First-principles data

According to r2SCAN, BaSm2PtO5 (space group P4/mbm) has a Ba 5p orbital occupancy per atom of 5.9, an occupied Ba 5p band centre relative to the VBM of -11.98 eV, a Sm 5d orbital occupancy per atom of 1.3, an occupied Sm 5d band centre relative to the VBM of -3.38 eV, a Pt 5d orbital occupancy per atom of 8.3 and an occupied Pt 5d band centre relative to the VBM of -2.54 eV.
At the r2SCAN level, Cu4Au3Ga (space group Immm) shows a Cu 3d orbital occupancy per atom of 9.8, a normalized first moment of the occupied Cu 3d projected density of states about E_F of -2.70 eV, an Au 5d orbital occupancy per atom of 9.7, a normalized first moment of the occupied Au 5d projected density of states about E_F of -5.22 eV, a Ga 4s orbital occupancy per atom of 1.4 and a normalized first moment of the occupied Ga 4s projected density of states about E_F of -6.77 eV.
According to r2SCAN+rVV10, Rb2Bi2S3F2 (space group C2/m) has a Rb 4p orbital occupancy per atom of 6.0, an occupied Rb 4p band centre relative to the VBM of -10.03 eV, a Bi 6s orbital occupancy per atom of 1.9, an occupied Bi 6s band centre relative to the VBM of -9.58 eV, a Bi 6p orbital occupancy per atom of 1.7 and an occupied Bi 6p band centre relative to the VBM of -3.51 eV.
At the r2SCAN+rVV10 level, C2H5F6N2Sb (space group P2_1/c) shows a N 2p orbital occupancy per atom of 3.8, an occupied N 2p band centre relative to the VBM of -3.13 eV, a H 1s orbital occupancy per atom of 0.6, an occupied H 1s band centre relative to the VBM of -4.92 eV, a F 2p orbital occupancy per atom of 5.6 and an occupied F 2p band centre relative to the VBM of -1.72 eV.
At the r2SCAN+rVV10 level, KZnCrTe3 (space group P21/m) shows a Te 5s orbital occupancy per atom of 1.8, an occupied Te 5s band centre relative to the VBM of -11.18 eV, a Te 5p orbital occupancy per atom of 4.8 and an occupied Te 5p band centre relative to the VBM of -2.59 eV.
At the r2SCAN+rVV10 level, C12H10O4 (space group P-1) shows a C 2p orbital occupancy per atom of 2.7, an occupied C 2p band centre relative to the VBM of -5.30 eV, a H 1s orbital occupancy per atom of 0.6, an occupied H 1s band centre relative to the VBM of -5.53 eV, an O 2p orbital occupancy per atom of 4.5 and an occupied O 2p band centre relative to the VBM of -4.45 eV.
According to r2SCAN, Rb2KSbF6 (space group R3) has a Rb 4p orbital occupancy per atom of 6.0, an occupied Rb 4p band centre relative to the VBM of -9.23 eV, a K 3p orbital occupancy per atom of 6.0, an occupied K 3p band centre relative to the VBM of -11.86 eV, a Sb 5s orbital occupancy per atom of 1.7 and an occupied Sb 5s band centre relative to the VBM of -5.49 eV.
At the r2SCAN level, YFeCo (space group Imma) shows an Y 4d orbital occupancy per atom of 2.4, a normalized first moment of the occupied Y 4d projected density of states about E_F of -2.22 eV, a Fe 3d orbital occupancy per atom of 6.7, a normalized first moment of the occupied Fe 3d projected density of states about E_F of -2.65 eV, a Co 3d orbital occupancy per atom of 7.8 and a normalized first moment of the occupied Co 3d projected density of states about E_F of -2.26 eV.
According to r2SCAN, Nb5As3 (space group Pnma) has a Nb 4d orbital occupancy per atom of 4.4, a normalized first moment of the occupied Nb 4d projected density of states about E_F of -2.86 eV, an As 4s orbital occupancy per atom of 1.4, a normalized first moment of the occupied As 4s projected density of states about E_F of -12.58 eV, an As 4p orbital occupancy per atom of 3.5 and a normalized first moment of the occupied As 4p projected density of states about E_F of -4.84 eV.
According to r2SCAN+U, Pb2VO(PO4)2 (space group P2_1/c) has a Pb 6s orbital occupancy per atom of 1.9, an occupied Pb 6s band centre relative to the VBM of -6.11 eV, a Pb 6p orbital occupancy per atom of 0.8, an occupied Pb 6p band centre relative to the VBM of -4.44 eV, a V 3d orbital occupancy per atom of 3.0 and an occupied V 3d band centre relative to the VBM of -3.30 eV.
At the r2SCAN+rVV10 level, Cd2SbBr (space group I-42d) shows a Br 4p orbital occupancy per atom of 5.7 and an occupied Br 4p band centre relative to the VBM of -3.53 eV.
At the r2SCAN+rVV10 level, Ba2AuAs3 (space group Fmmm) shows a Ba 5p orbital occupancy per atom of 6.0, a normalized first moment of the occupied Ba 5p projected density of states about E_F of -13.63 eV, an Au 5d orbital occupancy per atom of 9.6, a normalized first moment of the occupied Au 5d projected density of states about E_F of -5.00 eV, an As 4s orbital occupancy per atom of 1.8 and a normalized first moment of the occupied As 4s projected density of states about E_F of -10.71 eV.